Crystal	Symmetry	Theory	Computed minimum direct energy gap [eV]	Bandgap calculated with spin–orbit coupling (SOC) [eV]	Computed minimum vertical band gap in the presence of SOC [eV]
Na<sub>2</sub>AgBi	Cmcm	HSE06 hybrid DFT	1.02	0.61	0.66